Computed values

Al2BeSiN4 (Pc, No. 7) by r²SCAN => bulk modulus 213 GPa
ZnO, Sb migration by the interstitial mechanism, wurtzite, charge +3 by HSE (remark: In r2SCAN a form with the displaced host atom further from the guest, or the host further rearranged, lies up to 0.3 eV below the lowest compact form; this method missed its lab check) => barrier height for (0 0 1) in-plane migration 0.99 eV
Ge2Si (Fm-3m) by GGA-PBEsol => lowest zone-centre optic mode frequency (negative when imaginary) 138.3 1/cm
AuSeO3 (P-1, No. 2) by r2SCAN+rVV10 => max. phonon frequency 836 1/cm, frequency of the highest longitudinal optical (LO) mode at the Γ point 836 1/cm, DOS-weighted average phonon frequency ω_av 350 1/cm, Debye temp. (from avg. phonon frequency) 671 K, max. phononic bandgap width 95 1/cm, zero-point energy (ZPE) 65.0 meV per atom
ZnCo2Zr (I4/mmm, No. 139), on the lattice of VCo2Zn by r²SCAN => lowest zone-centre optic mode frequency (negative when imaginary) 266.2 1/cm
In3PtBa (P4/nmm, No. 129) by r²SCAN => optical absorption per unit volume of a small spherical particle in water between 400 and 700 nm 19 μm²/μm³, optical absorption per unit volume of a small spherical particle in water between 700 and 1350 nm 5.0 μm²/μm³
Al6Ge5(10-11) surface (R-3c, No. 167), top layer Al, then Al and Ge, from the bulk band edges by r²SCAN => surface EA 3.92 eV
V3AsTe3 (P63/m, No. 176), at 600 K by r²SCAN => frequency below which phonons contribute 50% of κ_L in 100 nm grains 47 1/cm, frequency below which phonons contribute 90% of κ_L in 100 nm grains 114 1/cm
monoclinic HfO2 (P21/c), Lu on Hf's site next to Sr on Hf's site by HSE (remark: the host may rearrange around Lu_Hf–Sr_Hf(-1)) => (1-/3-) defect level above the top of the valence band 1.68 eV, (1-/3-) defect level below the bottom of the conduction band 4.01 eV
Zr7CN8 (C2/m) by r²SCAN => bulk modulus 200 GPa
BiLa6Se3S2 (C2/m, No. 12) by r2SCAN+rVV10 => mean net atomic charge of La from Bader analysis 1.54 e, mean net atomic charge of Bi from Bader analysis -1.58 e, mean net atomic charge of Se from Bader analysis -1.49 e, mean net atomic charge of S from Bader analysis -1.61 e
Li2SrUCl8 (Cmmm) by r2SCAN+U => distance to the convex hull 52 meV per atom, density ρ 3.12 g/cm^3
Pd3Ca2As2 (C2/m, No. 12) by r²SCAN => elastic stiffness C44 30.5 GPa, elastic stiffness C55 21.9 GPa, elastic stiffness C66 34.3 GPa, elastic stiffness C15 -3.5 GPa, elastic stiffness C25 -19.0 GPa, elastic stiffness C35 16.8 GPa
body-centered tetragonal Sn (I4/mmm, No. 139) by HSE => calculated E_g 0.00 eV [experiment: Sn (α (gray tin), Fd-3m): band gap 0.0 eV (zero-gap)]
Gd2TiO5 (P21/c) by r²SCAN => elastic stiffness C11 175 GPa, elastic stiffness C12 126 GPa, elastic stiffness C13 47.4 GPa, elastic stiffness C22 251 GPa, elastic stiffness C23 81.6 GPa, elastic stiffness C33 160 GPa
zinc-blende GaAs, Ni_{Ga} by r2SCAN with HSE06 band edges => spectral width of the emission at T = 300 K (e⁻ capture, initial q = 0) 0.24 eV
Lu2Ge2O7 (C2/m) by r2SCAN shifted to the HSE06 gap => long-wavelength limit of the optical refractive index n_∞ 1.78, clamped-ion dielectric permittivity ε(∞) 3.18, RI at 589 nm 1.80, Δn(λ → ∞) 0.030, birefringence value (Δn) at λ = 589 nm 0.032, Abbe's number 55
PuPa2K2Te6 (C2/m, No. 12) by r2SCAN+rVV10 => saturation magnetization 0.22 T, spin polarization at E_F 100 %
Sn2Cu2Y (P4/nmm, No. 129), -1% biaxial strain in the (001) plane by HSE => density of states within about 0.2 eV of the Fermi energy 0.281 states/eV per atom, E_strained − E_unstrained 1.669 meV per atom, avg. in-plane stress (+ = tension) -1.308 GPa
In7Te10 (R32, No. 155), conduction-band electrons by HSE => thermopower S with 1e+18 carriers/cm³ at 900 K -693 μV K⁻¹, thermopower S with 1e+19 carriers/cm³ at 900 K -495 μV K⁻¹, thermopower S with 1e+20 carriers/cm³ at 900 K -299 μV K⁻¹, thermopower S with 1e+21 carriers/cm³ at 900 K -106 μV K⁻¹
In3Te4 (R-3m, No. 166), -1.5% uniaxial strain along [1-100] by HISS+SOC => calculated E_g 0.00 eV
As2Se3 (Pnma) by r2SCAN+rVV10 => lowest zone-centre optic mode frequency (negative when imaginary) 10.72 1/cm
Na (110) [Im-3m]/YGe (010) [Cmcm] by r2SCAN+rVV10 => work of separation W_sep 0.922 J/m2, shortest nearest-neighbour distance across the interface 2.93 Å, work function of the film minus that of the substrate -1.55 eV
CoCuSnBi (P3m1) by BEEF-vdW => density of states within about 0.2 eV of the Fermi energy 0.638 states/eV per atom, mean Fermi speed 4.870 10⁵ m/s
CaEuCr2O6 (Pmn21) by r2SCAN+U => magnetic moment 1.10 μ_B/atom
Pt2Mo-type Ni2V (Immm, No. 71) by r²SCAN => mean formation energy of a set of vacancies 2.11 eV
Ir6Lu2YCa3 (Cmmm, No. 65) by GGA-PBEsol => bulk modulus 116 GPa
TiSi(101)/Si(001) contact with Te dopant atoms on interfacial Si sites, 1.69×10¹⁴ per cm² by HSE (remark: a nearly equal site gives another shift; a lone dopant may differ; an idealized interface; the same calculation in r2SCAN failed its lab check) => n-type SBH 0.56 eV, barrier height for hole injection from the contact 0.60 eV
amorphous Zr41La30Hf21Sr8 oxide by r2SCAN with HSE06's shift (remark: a learned potential made the glass) => calculated Tauc gap energy E_T 5.208 eV, refractive index at a wavelength of 633 nm 2.086
Cu2Y2Se (R-3m, No. 166) by r²SCAN => closest Cu–Cu contact distance 2.34 Å, Y–Cu nearest-neighbor distance 2.97 Å, Y–Se nearest-neighbor distance 2.97 Å
NiCrO4 (Cmcm), (010) surface, ending in 2 O over Cr, from the bulk band edges by HSE => E_vac − E_VBM 9.43 eV
Mo2TiIn18O36 (P1, No. 1) by r²SCAN => shear elastic modulus 56 GPa, E 149 GPa